{"compound": "3C-SiC(001) with a LaCu2 overlayer", "method": "r²SCAN with HSE06 band edges", "remark": "this method failed its lab check", "electron barrier [eV]": 0.83, "hole barrier [eV]": 1.39}
{"compound": "MgTi2Se4 (magnesium titanium selenide)", "space_group": "C2/m", "method": "r²SCAN + spin-orbit coupling", "magnetic anisotropy constant [MJ/m³]": 0.18, "magnetic anisotropy energy [meV per magnetic atom]": 0.081, "spin magnetisation [T]": 0.16}
{"compound": "AlIn5As2Sb4", "space_group": "P1", "system": "point defect Te_Sb (site 2 of 4), substitution level 1/12", "method": "hybrid DFT (HSE06)", "calculated gap between filled and empty levels [eV]": 0.000}
{"compound": "Fe2Ge3 (iron germanide)", "space_group": "Pcca", "method": "DFT (r2SCAN)", "energy above hull [meV/atom]": 144, "cohesive energy [eV/atom]": 4.09, "density [g/cm³]": 7.82}
{"compound": "intermetallic MgCo2Ga2", "space_group": "P4/mbm", "method": "DFT (r2SCAN)", "field gradient Vzz (Mg) [×10²¹ V/m²]": 2.51, "field gradient's asymmetry (Mg)": 0.00, "quadrupole coupling size (Mg) [MHz]": 12.1, "highest NQR line (Mg) [MHz]": 3.63, "field gradient Vzz (Co) [×10²¹ V/m²]": -4.60, "field gradient's asymmetry (Co)": 0.37}
{"compound": "Cs3PrP2O8", "space_group": "P-3m1", "method": "DFT (r2SCAN)", "electron density of states mass [m_e]": 0.74, "effective density of conduction states at 300 K [per cm³]": 1.6e+19, "distance to the next conduction band [eV]": 0.38, "hole mass [m_e]": 9.4, "hole density of states mass [m_e]": 17, "effective density of valence states at 300 K [per cm³]": 1.8e+21}
{"compound": "FeBaAsF", "space_group": "P4/nmm", "method": "DFT (r2SCAN)", "electron density of states mass [m_e]": 1.1, "effective density of conduction states at 300 K [per cm³]": 3.1e+19, "distance to the next conduction band of its spin [eV]": 0.15, "hole mass [m_e]": 1.1, "hole density of states mass [m_e]": 2.3, "effective density of valence states at 300 K [per cm³]": 8.7e+19}
{"compound": "Y3Zn4Ge4", "space_group": "Immm", "method": "DFT (r2SCAN)", "nearest neighbours (Zn–Ge) [Å]": 2.37, "nearest neighbours (Y–Ge) [Å]": 3.10, "nearest neighbours (Y–Zn) [Å]": 3.11}
{"compound": "double perovskite BiLuSr2O6", "method": "DFT (r2SCAN)", "hole mass (along b) [m_e]": 1.8, "hole mass (at 16° from c) [m_e]": 2.2, "hole mass (at 16° from the normal to the bc plane) [m_e]": 2.7}
{"compound": "cubic ZnSe", "system": "r2SCAN-optimized structure", "method": "evGW0", "calculated least direct gap [eV]": 2.93, "lab value": "band gap 2.7 eV (zincblende, 298 K)"}
{"compound": "amorphous Al2Si2O7 on a GaN substrate", "method": "r²SCAN with hybrid band edges", "remark": "a learned potential made the glass", "hole barrier [eV]": 1.68}
{"compound": "intermetallic MgPtGa3", "space_group": "I4mm", "method": "PET-OMAD-S (machine-learned potential)", "elastic constant C44 [GPa]": 33.35, "Poisson's ratio (Hill average)": 0.351}
{"compound": "OsGe2 (osmium germanide)", "space_group": "C2/m", "method": "OFR2", "calculated band gap [eV]": 0.00}
{"compound": "TiW2NbSi4", "space_group": "Pmm2", "method": "DFT (PBEsol)", "calculated band gap [eV]": 0.00}
{"compound": "CsIr2As2 (cesium iridium arsenide)", "space_group": "I4/mmm", "method": "DFT (r2SCAN)", "mean Bader charge (Cs) [e]": 0.74, "mean Bader charge (Ir) [e]": -0.36, "mean Bader charge (As) [e]": -0.01}
{"compound": "Pa3P4", "space_group": "I-43d", "method": "DFT (r2SCAN)", "interband ε2 (0.5 eV)": 44, "interband ε2 (0.75 eV)": 18, "interband ε2 (1 eV)": 9.6, "interband ε2 (1.25 eV)": 15, "interband ε2 (1.5 eV)": 12, "interband ε2 (2 eV)": 15}